First-principles data

LiAlSi in F-43m, no. 216
functional: DFT-HSE06
unit cell volume (Z = 4): 206.0 Å³
volume per atom: 17.17 Å³

ordered Hf0.25Ti0.75O2 in P2/m, no. 10
functional: r2SCAN+D3(BJ)
volume of the unit cell (12 atoms): 130.2 Å³

CuGeAsSe in R3m, no. 160
functional: DFT-PBEsol
volume of the unit cell (hexagonal axes, 12 atoms): 257.4 Å³
volume per atom: 21.45 Å³

Mg2PdAg in Fm-3m
functional: DFT-r2SCAN
unit cell volume: 268.8 Å³
number of formula units Z: 4

Pb4SnSe2Te3 in Imm2, no. 44
functional: DFT-r2SCAN
unit cell volume (20 atoms): 645.8 Å³
volume per atom: 32.29 Å³

InGa2Sn4 in Cmmm
functional: DFT-r2SCAN
unit cell volume (14 atoms): 355.3 Å³
volume per atom: 25.38 Å³

CsNaSiAs2 in Cmme, no. 67
functional: DFT-PBE
unit cell volume: 628.8 Å³
number of atoms in the cell: 20

Hf2TaNi in P4/mmm
functional: DFT-r2SCAN
cell volume: 71.64 Å³
number of atoms in the cell: 4

CS2 in Pbcn
functional: rVV10
unit-cell volume (12 atoms): 301.5 Å³

Y3Br4 in P2_1/m, no. 11
functional: r2SCAN+rVV10
conventional cell volume: 421.1 Å³
number of formula units Z: 2

K2Ca3I8 in C2/m, no. 12
functional: r2SCAN+rVV10
unit cell volume: 1150 Å³
number of atoms in the cell: 26

Ba2MgH6 in P-3m1, no. 164
functional: DFT-r2SCAN
unit-cell volume (Z = 1): 126.9 Å³

CuHg2GaTe4 in I-42m, no. 121
functional: HSE06+D3
cell volume (16 atoms): 475.2 Å³
volume per atom: 29.70 Å³

Mn2SiO6 in P4_2/mnm, no. 136
functional: r2SCAN+U
volume of the conventional unit cell (18 atoms): 157.5 Å³

NpSi3 in P4/mmm
functional: DFT (LDA)
unit cell volume (4 atoms): 60.75 Å³

CeAuSn in P6_3mc, no. 186
functional: DFT-PBEsol
unit cell volume (Z = 2): 143.7 Å³

Ti3Fe3Sn2 in P-6m2, no. 187
functional: vdW-DF-C09
unit cell volume (Z = 1): 124.2 Å³
volume per atom: 15.53 Å³

ordered Sn0.25Si0.75O2 in Pmmm, no. 47
functional: DFT-PBEsol
cell volume V (12 atoms): 107.6 Å³

TiTaRe in I4mm, no. 107
functional: DFT-PBEsol
cell volume V (6 atoms): 94.98 Å³

TaV2Ni6Cd3 in Cmmm, no. 65
functional: r2SCAN+rVV10
conventional cell volume (24 atoms): 322.4 Å³
volume per atom: 13.43 Å³

α-quartz SiO2
functional: PET-OMat-S+D3(BJ) (machine-learned potential)
conventional cell volume: 113.8 Å³
number of formula units Z: 3

NiCu in P6_3/mmc, no. 194
functional: DFT-PBEsol
unit-cell volume (Z = 2): 43.08 Å³

ordered NaCuS0.5Se0.5 in Amm2, no. 38
functional: MACE-MPA-0+D3(BJ) (machine-learned potential)
volume of the unit cell (12 atoms): 256.9 Å³

Sr2PbRuO6 in I4/m
functional: MACE-MPA-0 (machine-learned potential)
volume of the unit cell (Z = 2): 289.9 Å³